crystal  space group  case  theory  remark  result
Zr4RuCu  Cmmm  -  r²SCAN  -  K0 131 GPa
Ta-Pt compound Ta4Pt  I4/m  (100) facet, 7.1 Å film  r²SCAN  -  workfunction 3.72 eV
TeSe2  C2/m  -  r²SCAN+rVV10  -  volume 28.0 Å³/atom
KCd2IO6  R3  -  r²SCAN  -  formation energy per atom -1.02 eV/atom
orthorhombic perovskite bismuth indate  Pna2_1  native In interstitial (In_i), in the growth that favours it most  r²SCAN with HSE06 band edges  further charges may be stable  ΔHf (EF = E_VBM + Eg/2) 4.46 eV
La-Au-Sn compound LaAuSn2  P2_1/m  -  r²SCAN  -  CIELAB lightness 79; CIELAB red-green coordinate a* 1; color parameter b* -1; C* (CIELAB color) 1
Pd-Cu compound PdCu7  Fm-3m  (100) facet  r²SCAN  -  surface energy γ 1.72 J/m^2
CaMnSbO6  P-31c  -  r²SCAN+U  -  electric field gradient (EFG) Vzz at calcium nuclei -1.19 ×10²¹ V/m²; EFG asymmetry parameter η at the Ca site 0.00; size of the Ca NMR quadrupolar coupling CQ 1.18 MHz; highest-frequency Ca NQR line 0.252 MHz; electric field gradient (EFG) Vzz at manganese nuclei 0.60 ×10²¹ V/m²; EFG asymmetry parameter η at the Mn site 0.00
tin disulfide (SnS2)  Fd-3m  +5.4% shear strain between [001] and [110]  PBEsol  -  lowest optical phonon frequency at Γ (imaginary shown as negative) 54.16 cm-1
AgCuAl2O4  P-6m2  +1% biaxial strain in the (0001) plane  HSE06  -  calculated Eg^dir 3.599 eV
rubidium potassium indium bromide RbK2InBr4  P2/m  -  r²SCAN+rVV10  -  minimum K–Br interatomic distance 3.25 Å; minimum In–Br interatomic distance 3.33 Å; minimum Rb–Br interatomic distance 3.37 Å
rubidium tetracyanoborate (RbBC4N4)  I4_1/a  -  r²SCAN  -  K0 11 GPa